film of monoclinic Ta2Se3(10-1) on cubic Cs2PtCl6(100) by r2SCAN+rVV10 -> shortest distance across 3.32 Å, interface dipole 0.426 eV
film of tetragonal TiSb2(112) on rhombohedral NaBiO3(0001) by r2SCAN+rVV10 -> shortest distance across 1.68 Å, interface dipole 1.07 eV
film of hexagonal Sc5Si3(10-10) on orthorhombic PbZrO3(100) by r2SCAN+rVV10 -> shortest distance across 1.86 Å, interface dipole -0.01 eV
film of cubic RhSi(100) on cubic BaSnO3(100) by r2SCAN+rVV10 -> shortest distance across 1.72 Å, interface dipole 0.373 eV
film of tetragonal Sn(100) on tetragonal ZnGeAs2(101) by r2SCAN+rVV10 -> shortest distance across 2.64 Å, interface dipole -0.870 eV
film of cubic ScAl3(100) on cubic MgS(100) by r2SCAN+rVV10 -> shortest distance across 2.68 Å, interface dipole 0.58 eV
P21/m TaSe3(001) on I41/a SrMoO4(101) by r2SCAN+rVV10 -> shortest distance across 3.09 Å, interface dipole 0.41 eV
film of orthorhombic Ru2Si(001) on ilmenite-type CaSnO3(10-14) by r2SCAN+rVV10 -> shortest distance across 1.68 Å, interface dipole 0.81 eV
film of rhombohedral BiFeO3(11-20) on cubic Ge(110) by r2SCAN+rVV10 -> shortest distance across 1.83 Å
film of hexagonal Ti(0001) on tetragonal BPO4(100) by r2SCAN+rVV10 -> shortest distance across 2.08 Å, interface dipole -0.787 eV
R3m NiS(11-20) on P42/mnm MgF2(100), fit 2 by r2SCAN+rVV10 -> shortest distance across 2.95 Å, interface dipole -0.0574 eV
P42/mnm CoGa3(100) on Amm2 BaTiO3(100) by r2SCAN+rVV10 -> shortest distance across 1.91 Å, interface dipole 0.318 eV
film of tetragonal CoPt(100) on cubic CeO2(110) by r2SCAN+rVV10 -> shortest distance across 1.88 Å, interface dipole 1.17 eV
P63/mmc Ti(10-10) on Aea2 Si2CN4(100) by r2SCAN+rVV10 -> shortest distance across 2.05 Å, interface dipole -0.74 eV
film of cubic Ir(100) on tetragonal NbAs(001) by r2SCAN+rVV10 -> shortest distance across 2.43 Å
film of tetragonal AlGaAs2(001) [zincblende (100)] on orthorhombic InGaN2(100) [wurtzite (11-20)] by r2SCAN+rVV10 -> shortest distance across 1.90 Å